DFT results

HSE06 predicts that Co2FePb [Fm-3m] has a lowest optical phonon at the zone centre (negative if imaginary) of 125.5 cm⁻¹.